DFT results

Bi$_2$InNbO$_7$ (bismuth indium niobium oxide) (space group Imma, no. 74) by r2SCAN -> volume 13.8 A^3/atom
Pb$_2$V$_3$O$_8$ (lead vanadium oxide) (space group C2/m, no. 12) by PBEsol -> volume 12.9 A^3/atom